Simulation summary

r2SCAN+D4 run on hexagonal titanium diselenide (space group P6_3/mmc) finished: net magnetic moment per formula unit = 0.00 μB